formula  space group  system  functional  calculated band gap [eV]
V3Te2Se4  Cm  +2% uniaxial strain along [010], other dimensions held  TASK  0.00